Calculations on I-42d CaGeN2(110) on R-3m RbTmO2(0001), fit 2 with r2SCAN+rVV10 yield a separation work of 0.185 J m-2, a shortest interfacial contact distance of 3.26 Å and an interface dipole (ID) of 0.844 eV. With r2SCAN+rVV10, we obtain for Nb(110) on YB-ended YB2(11−21) (aluminium diboride structure) (remark: this method failed its lab check) an ideal work of separation (W_sep) of 3.68 J m-2, a W_adh (upper limit 2 × metal surface energy) of 3.68 J m-2 and a contact angle of 61 deg. With r2SCAN+rVV10, we obtain for Fm-3m Pt(111) on Pm-3m LuPd(111) a separation work of 4.18 J m-2, a shortest interfacial contact distance of 2.62 Å and a contact potential difference (CPD) of 3.07 eV. With r2SCAN+rVV10, we obtain for TiO₂(100) [P4₂/mnm] with a rock-salt NdSb(100) overlayer (remark: this method failed a lab check: work of separation) a separation work of 1.08 J m-2. With r2SCAN+rVV10, we obtain for cubic ZrIr₃(100) with a monoclinic Ni₃Sn₄(100) overlayer, fit 2 a separation work of 4.07 J m-2, a shortest interfacial contact distance of 2.45 Å and a contact potential difference (CPD) of -0.657 eV. With r2SCAN+rVV10, we obtain for Fm-3m Al(110) on P6/mmm La10Si8O3(10-10) a separation work of 1.64 J m-2, a shortest interfacial contact distance of 1.81 Å and a contact potential difference (CPD) of 1.83 eV. With r2SCAN+rVV10, we obtain for HfO₂(010) [Pbca] with a rhombohedral IrF₃(011̄2) overlayer a separation work of 2.46 J m-2, a shortest interfacial contact distance of 2.02 Å and an interface dipole (ID) of 1.71 eV. Calculations on tetragonal SnO(001) with an orthorhombic Bi₂TeO₆(010) overlayer with r2SCAN+rVV10 yield a separation work of 1.15 J m-2, a shortest interfacial contact distance of 2.03 Å and an interface dipole (ID) of 2.28 eV. Calculations on Cr(110) on NaTaO3(120) (orthorhombic perovskite structure) with r2SCAN+rVV10 (remark: this method failed a lab check: a work of adhesion's change between two substrates) yield an ideal work of separation (W_sep) of 1.71 J m-2, a W_adh (upper limit 2 × metal surface energy) of 1.71 J m-2 and a contact angle of 117 deg. With r2SCAN+rVV10, we obtain for cubic Ge(111) with a hcp Lu(0001) overlayer (remark: this method failed a lab check: work of separation) a separation work of 2.93 J m-2. With r2SCAN+rVV10, we obtain for cubic GaP(110) with a HfO₂(010) [Pbca] overlayer a separation work of 1.51 J m-2, a shortest interfacial contact distance of 1.93 Å and an interface dipole (ID) of -0.52 eV. With r2SCAN+rVV10, we obtain for cubic CuCl(110) with a cubic Cs₂PbCl₆(110) overlayer a separation work of 0.435 J m-2, a shortest interfacial contact distance of 2.22 Å and an interface dipole (ID) of 1.52 eV. With r2SCAN+rVV10, we obtain for 4H SiC(112̄0) with a C49 ZrSi₂(010) overlayer (remark: this method failed a lab check: work of separation) a separation work of 3.80 J m-2. Calculations on rhombohedral NiTiO₃(101̄4) with a tetragonal Ba₂HfS₄(001) overlayer, fit 2 with r2SCAN+rVV10 yield a separation work of 0.816 J m-2, a shortest interfacial contact distance of 2.45 Å and an interface dipole (ID) of -1.44 eV. With r2SCAN+rVV10, we obtain for P42/mnm CoF2(100) on Fm-3m KH(110) a separation work of 0.68 J m-2, a shortest interfacial contact distance of 1.64 Å and an interface dipole (ID) of 2.66 eV. With r2SCAN+rVV10, we obtain for the interface between NiAl(110) and Al-terminated Ti₂AlC(0001) (211 MAX type) an ideal work of separation (W_sep) of 2.85 J m-2, a W_adh (upper limit 2 × metal surface energy) of 2.85 J m-2, a contact angle of 65 deg and an equilibrium interface separation deq of 2.08 Å. With r2SCAN+rVV10, we obtain for Pnma BaI2(101) on R-3m Ge4As2Te7(0001) a separation work of 0.24 J m-2, a shortest interfacial contact distance of 3.48 Å and an interface dipole (ID) of 0.56 eV. With r2SCAN+rVV10, we obtain for Fm-3m CaS(100) on P63/mmc MoS2(0001) a separation work of 0.355 J m-2, a shortest interfacial contact distance of 3.45 Å and an interface dipole (ID) of -0.142 eV. Calculations on P42/mnm ZnSb2O6(100) on Imm2 SrSi6N8(100) with r2SCAN+rVV10 yield a separation work of 3.60 J m-2, a shortest interfacial contact distance of 1.66 Å and an interface dipole (ID) of 0.336 eV. With r2SCAN+rVV10, we obtain for orthorhombic K₂Se₃(100) with a pyrochlore Gd₂Sn₂O₇(110) overlayer a separation work of 0.552 J m-2, a shortest interfacial contact distance of 1.93 Å and an interface dipole (ID) of -0.411 eV. Calculations on Nb(110) on V2C(110) (ζ-Fe2N structure) with r2SCAN+rVV10 yield an ideal work of separation (W_sep) of 4.62 J m-2, a W_adh (upper limit 2 × metal surface energy) of 4.62 J m-2, a contact angle of 30.2 deg and an equilibrium interface separation deq of 1.59 Å. Calculations on cubic LaRu₂(100) with a body-centered tetragonal In(110) overlayer with r2SCAN+rVV10 yield a separation work of 2.57 J m-2, a shortest interfacial contact distance of 2.69 Å and a contact potential difference (CPD) of 0.340 eV. With r2SCAN+rVV10, we obtain for I4/mmm Pt2Si(101) on Pna21 BeSiN2(010) (remark: this method failed a lab check: work of separation) a separation work of 1.69 J m-2. With r2SCAN+rVV10, we obtain for orthorhombic SnS(100) with a rhombohedral Bi₂Te₃(0001) overlayer a separation work of 0.32 J m-2 and a shortest interfacial contact distance of 3.64 Å. With r2SCAN+rVV10, we obtain for Fm-3m Co(100) on Cmce Bi2TeO6(010) (remark: this method failed a lab check: work of separation) a separation work of 1.83 J m-2. Calculations on columbite CaNb₂O₆(010) with a cubic ZnS(110) overlayer with r2SCAN+rVV10 yield a separation work of 0.67 J m-2, a shortest interfacial contact distance of 2.01 Å and an interface dipole (ID) of 0.49 eV. Calculations on cubic CaSe(100) with a tetragonal NbP(101) overlayer, fit 2 with r2SCAN+rVV10 (remark: this method failed a lab check: work of separation) yield a separation work of 0.679 J m-2. Calculations on orthorhombic Nb₃B₄(001) with a TaN(101̄0) [P6̄m2] overlayer with r2SCAN+rVV10 yield a separation work of 3.50 J m-2, a shortest interfacial contact distance of 2.05 Å and a contact potential difference (CPD) of 1.41 eV. Calculations on rhombohedral Ga₂O₃(011̄2) with a 4H SiC(112̄0) overlayer with r2SCAN+rVV10 yield a separation work of 3.80 J m-2, a shortest interfacial contact distance of 1.67 Å and an interface dipole (ID) of 0.812 eV. With r2SCAN+rVV10, we obtain for rock-salt KF(100) with a hexagonal Ho(101̄0) overlayer (remark: this method failed a lab check: work of separation) a separation work of 0.740 J m-2. With r2SCAN+rVV10, we obtain for rhombohedral GeSb₂Te₄(0001) with a wurtz-stannite Cu₂ZnSiS₄(010) overlayer a separation work of 0.283 J m-2, a shortest interfacial contact distance of 3.50 Å and an interface dipole (ID) of 0.0414 eV. Calculations on P-3m1 Sc2C(01-11) on F-43m SiGe(110) with r2SCAN+rVV10 (remark: this method failed a lab check: work of separation) yield a separation work of 2.42 J m-2.